crystal, symmetry, method, result, experiment
RuAsSe, P21/c, DFT-r2SCAN, shear modulus 102 GPa; Young's modulus 249 GPa; negative ratio of transverse to axial strain 0.22; ρ_calc 7.99 g cm⁻³; bulk modulus (K) 149 GPa; A^U 0.34, "density 8.11 g/cm³ (arsenopyrite type, 298 K, X-ray density)"
TiNiPt2, "P4/mmm, no. 123", DFT-r2SCAN, shear modulus 121 GPa; Young's modulus 311 GPa, -